Calculated properties

Q: What does SevenNet-0 (machine-learned potential) give for Zn3CdO2S2 (space group C2)?
A: The cell volume V is 272.5 Å³ and the number of formula units Z is 2.